hexagonal BaOPoZn (space group P63mc) / r2SCAN+rVV10 / effective mass of electrons 0.13 m_0
monoclinic Br2CdGa2I2 (space group C2/m) / r2SCAN+rVV10 / effective mass of electrons 0.74 m_0
monoclinic Ca2O3Zn (space group C2/m) / DFT (PBEsol) / effective mass of electrons 0.34 m_0
NaK2I3 (space group I4/mmm) / DFT (PBEsol) / effective mass of electrons 0.31 m_0
Cs4CdSc2Cl12 (space group R-3m), +3.38% shear strain between [11-20] and [1-100] / hybrid DFT (HSE06) (remark: doubtful) / effective mass of electrons 2.06 m_0
triclinic Na2NbSe3 (space group P-1) / DFT (r2SCAN) / effective mass of electrons 2.00 m_0
BaSr3Te4 (space group P4/mmm) / DFT (PBEsol) (remark: doubtful) / effective mass of electrons 0.35 m_0
rhombohedral Li4Np3S8 (space group R-3m) / DFT (r2SCAN) / effective mass of electrons 5.80 m_0
rhombohedral Ca3O6RhY (space group R-3c) / DFT (r2SCAN) / effective mass of electrons 5.00 m_0
orthorhombic Cd3MnS3Se (space group Amm2) / DFT (PBEsol) / effective mass of electrons 0.08 m_0
tetragonal La2MgTe4 (space group I-42d) / r2SCAN+rVV10 / effective mass of electrons 0.77 m_0
RaSrTi2O6 (space group P4/mmm) / HSE06 with spin-orbit coupling where it matters, over all directions / effective mass of electrons 0.73 m_0